Simulation summary

According to r2SCAN meta-GGA, orthorhombic V-Co-Ni compound VCoNi (space group Imm2) has a unit cell volume of 67.50 Å³, a number of atoms in the cell of 6 and a volume per atom of 11.25 Å³.
At the PET-OMat-S (machine-learned potential) level, orthorhombic Ni-Ru-Al compound Ni₅RuAl₆ (space group Cmmm) shows a unit cell volume of 295.4 Å³ and a number of formula units Z of 2.
According to r2SCAN meta-GGA, orthorhombic Ir-Au-Cu compound IrAuCu₄ (space group Pmmm) has a unit cell volume (Z = 1) of 78.77 Å³.
According to DFT (PBE), Rb8Se3S (space group Pm-3m) has a unit cell volume of 520.6 Å³ and a number of formula units Z of 1.
At the DFT (PBEsol) level, monoclinic Mg₃SbAs (space group C2/m) shows a unit cell volume (20 atoms) of 470.3 Å³ and a volume per atom of 23.52 Å³.
According to SevenNet-l3i5 (machine-learned potential), monoclinic cesium mercury selenide (Cs₂HgSe₂) (space group C2/m) (remark: doubtful) has a unit cell volume (Z = 2) of 458.8 Å³.
According to r2SCAN meta-GGA, monoclinic AuCuAlInTe₄ (space group C2) has a unit cell volume (16 atoms) of 483.1 Å³.
According to r2SCAN+U, Ba5Co5O13Cl (space group C2/m) has a unit cell volume (Z = 4) of 1368 Å³ and a volume per atom of 14.25 Å³.
At the OFR2 level, cubic Mo-Ni-Rh compound Mo₆NiRh (space group Pm3̄) shows a unit cell volume of 117.2 Å³, a number of formula units Z of 1 and a volume per atom of 14.65 Å³.
At the r2SCAN meta-GGA level, Pb3Te2Br2 (space group C2/m) shows a unit cell volume of 535.9 Å³ and a number of formula units Z of 2.
At the r2SCAN meta-GGA level, tetragonal Sc-Zr-Mo-Ag compound ScZr₂MoAg₂ (space group P4/mmm) shows a unit cell volume of 117.8 Å³ and a number of formula units Z of 1.
At the r2SCAN+rVV10 level, PdTl2Pb (space group I4/mcm) shows a unit cell volume of 795.8 Å³ and a number of atoms in the cell of 32.
At the r2SCAN+rVV10 level, monoclinic Pb₃O₂Br₂ (space group C2/m) shows a unit cell volume (14 atoms) of 352.1 Å³ and a volume per atom of 25.15 Å³.
According to r2SCAN meta-GGA, orthorhombic samarium platinum germanide (Sm₂Pt₃Ge₅) (space group Ibam) has a unit cell volume (Z = 4) of 755.6 Å³.
According to PET-MAD-S 1.6 (machine-learned potential), RaSrBr4 (space group R-3m) has a unit cell volume (hexagonal axes) of 674.1 Å³ and a number of atoms in the cell of 18.
According to PET-OMat (a learned potential that was trained on PBE), at its own relaxed structure and not DFT's, trigonal Pd-In compound Pd₂In₃ (space group P3̄m1) has a unit cell volume (5 atoms) of 104.1 Å³ and a volume per atom of 20.82 Å³.
At the DFT (PBEsol) level, monoclinic calcium tin bismuth antimonide (Ca₄Sn₈Bi₅Sb₃) (space group Cm) shows a unit cell volume of 1117 Å³ and a number of atoms in the cell of 40.
According to DFT (PBEsol), C14 NbCo₂ (space group P6₃/mmc) (remark: doubtful) has a unit cell volume of 147.6 Å³ and a number of formula units Z of 4.
According to RPBE, Hg2TeSe (space group P-4m2) has a unit cell volume of 140.8 Å³, a number of formula units Z of 1 and a volume per atom of 35.20 Å³.
According to r2SCAN+rVV10, monoclinic vanadium telluride (V₂Te₃) (space group C2/m) has a unit cell volume of 490.8 Å³ and a number of formula units Z of 4.
According to PBE0, monoclinic KLuW₂O₈ (potassium lutetium double tungstate) (space group C2/c) has a unit cell volume of 622.6 Å³ and a number of formula units Z of 4.
At the r2SCAN+D3(BJ) level, rhombohedral zirconium oxide (Zr₃O₂) (space group R3̄c) shows a unit cell volume (hexagonal axes, Z = 6) of 426.3 Å³.
At the HSE06 hybrid DFT level, rhombohedral HfInSeS (space group R3m) shows a unit cell volume (hexagonal axes) of 298.2 Å³ and a number of atoms in the cell of 12.
At the PET-MAD-S 1.6 (machine-learned potential) level, orthorhombic Sr-Li-Zn-Ga compound SrLiZn₂Ga (space group Imm2) shows a unit cell volume of 210.9 Å³ and a number of atoms in the cell of 10.